Calculated properties

When Sn5S2SeTe2 (R-3m) (+1.6% biaxial strain in the (0001) plane) is calculated with r2SCAN, the volume is 28.4 Å³/atom.
We ran r2SCAN shifted to the HSE06 gap on Li4RuIrO6 (C2) and found that its refractive index at long wavelengths is 3.33, its electronic permittivity is 11.1, its birefringence at long wavelengths is 1.367, its birefringence at 589 nm is 1.655, its onset of direct absorption at 1 per μm is 1.14 eV and its computed onset above band gap is 0.08 eV.